Simulation summary

With r²SCAN+U, we obtain for BaGd2NiO5 (Immm) (for T = 300 K) a phonon thermal conductivity along the a axis of 3.6 W/(m K), a lattice thermal conductivity along the b axis of 2.9 W/(m K) and a phonon thermal conductivity parallel to c of 2.3 W/(m K).

Calculations on a neutral B interstitial in Pd3Pb2Te2 (Pmmn) (28-atom cell, from the pure elements) with hybrid DFT (HSE06) (remark: doubtful: it includes the strain energy of another functional's geometry) yield a formation enthalpy of 1.9 eV.

With hybrid DFT (HSE06), we obtain for RbVO(SO4)2 (P2_12_12_1) a calculated band gap E_g of 3.2 eV.

With DFT (r2SCAN), we obtain for In6PAs5 (P3m1) a volume per atom of 28 Å³/atom.

With DFT (r2SCAN), we obtain for NbFeB (Pnma) an average Bader volume of Nb of 12.5 Å3, an average Bader volume of Fe of 10.8 Å3 and an average Bader volume of B of 10.5 Å3.

Calculations on Ti12PtIn3 (P4/mmm) with MS-PBEl yield a DOS within ~0.4 eV of E_F of 1.305 states/eV per atom.

Calculations on Y4AsPSe2 (P2/m) with DFT (r2SCAN) yield a plasma frequency of 4.40 eV, an rms band velocity at the Fermi level of 7.20 ×10⁵ m/s, an interconnect figure of merit ρλ of 19.1 ×10⁻¹⁶ Ω m², a minimum plasma energy ħω_p of 3.90 eV, a maximum plasma frequency of 4.66 eV and a resistivity–mean free path product along the best axis of 17.2 ×10⁻¹⁶ Ω m².

Calculations on BaZnSn (P6_3/mmc) with DFT (r2SCAN) yield a main component V_zz of the EFG tensor at Zn of 9.45 ×10²¹ V/m², an electric field gradient asymmetry η at the zinc nucleus of 0.00, a Zn NQCC (absolute value) of 27.9 MHz, a highest ν_NQR(Zn) of 8.37 MHz, a main component V_zz of the EFG tensor at Sn of -6.04 ×10²¹ V/m² and an electric field gradient asymmetry η at the tin nucleus of 0.00.